Calculated properties

compound, symmetry, theory, E_hull [meV atom⁻¹], cohesive energy [eV/atom], volumetric mass density [g/cc], formation energy per atom including spin-orbit coupling [eV/atom], measured
rhombohedral Pb4GaSb3O13, "R3m, #160", DFT (r2SCAN), 0.0, 4.37, 8.50, -1.513, "Pb2Ga0.5Sb1.5O6.5 (alloy, cubic, Fd-3m): density 8.57 g/cm³ (powder, calculated from X-ray cell)"